{"compound": "wurtzite ZnO", "space_group": "P63mc", "system": "-0.5% biaxial strain in the (0001) plane", "method": "HSE06@PBE", "calculated VBM–CBM gap [eV]": 2.6, "observed": "unstrained ZnO (wurtzite, P63mc): band gap = 3.37 eV (bulk)"}